Computed values

ordered Cs1.5Rb0.5TlBr3 [C2/m, #12] by r2SCAN+rVV10 => number of electrons in occupied 6p states per Tl atom 0.8, number of electrons in occupied 4p states per Br atom 5.6, mean energy of the filled bromine 4p states measured from the valence band edge -1.12 eV